crystal  space group  system  experiment  method  remark  result
Cu10ZnFe4Sn5S20  I-42m  -  -  r2SCAN meta-GGA  -  mean electron mass 0.62 m_e
cadmium tetraphosphide  No. 14  -  -  r2SCAN meta-GGA  -  cohesive energy 3.06 eV per atom
KNaMg2P2  P4mm  -  -  r2SCAN meta-GGA  -  energy above hull 20 meV/atom; cohesive energy 2.79 eV/atom; density 2.05 g/cm³
LaNi3  No. 166  (01-12)-oriented surface, terminated by 3 Ni over La  -  r2SCAN meta-GGA  -  work function 3.4 eV
Na2AgInF6  No. 146  -  -  r2SCAN meta-GGA  -  energy of formation -2.6 eV/atom
Ga7N3Sb4  No. 146  -  -  HSE06 hybrid DFT  -  theoretical smallest direct gap 0.806 eV
Y2VRu3  P63/mmc  -  -  r2SCAN meta-GGA  -  superconducting temperature at other mu star (0.10) 7.8 K; superconducting temperature at other mu star (0.16) 4.8 K
wurtzite boron nitride  -  uniaxial strain ∥ [11-20]: +2.4%, transverse dimensions constant  unstrained BN (cubic, F-43m): refractive index 2.12; unstrained BN (hexagonal, P63/mmc): exciton binding energy 130 meV  HSE06+BSE  -  binding energy of the lowest direct exciton 0.495 eV; refractive index at 589 nm with excitons 2.208
Ba3InN  C2/m  -  -  r2SCAN+rVV10  -  states at the Fermi level 0.41 per eV per atom
Sr2Rh3Sb2  No. 12  -  -  r2SCAN meta-GGA  -  interband ε2 (0.5 eV) 45; interband ε2 (0.75 eV) 29; interband ε2 (1 eV) 19; interband ε2 (1.25 eV) 17; interband ε2 (1.5 eV) 17; interband ε2 (2 eV) 13
TaFeIrZn  No. 216  -  -  r2SCAN+SOC  -  orbital moments (spins along a, Fe) 0.068 μB
germanium phosphide  No. 166  -  -  r2SCAN+rVV10  -  nearest neighbours (Ge–P) 2.34 Å
C20H14F2  No. 14  -  -  r2SCAN+rVV10  -  electrons per atom (filled shells, C 2p) 2.8; band centre from the valence band top (filled shells, C 2p) -5.29 eV; electrons per atom (filled shells, H 1s) 0.7; band centre from the valence band top (filled shells, H 1s) -5.93 eV; electrons per atom (filled shells, F 2p) 5.3; band centre from the valence band top (filled shells, F 2p) -6.69 eV
Ti5NiSb3  No. 193  -  -  r2SCAN meta-GGA  the magnetic order is undecided  largest atomic moment 0.19 μB; magnetisation 0.00 T; size of the spin polarisation at Fermi level 0.00 %; lead of parallel spins over the best other order 0.0 meV per magnetic atom
YNiIn  No. 189  -  -  r2SCAN meta-GGA  -  energy of formation -0.5 eV/atom
La4MgAg5  No. 123  -  -  r2SCAN meta-GGA  -  elastic constant (C11) 60.0 GPa; elastic constant (C12) 43.6 GPa; elastic constant (C13) 51.4 GPa; elastic constant (C33) 85.2 GPa; elastic constant (C44) 17.5 GPa; elastic constant (C66) 27.4 GPa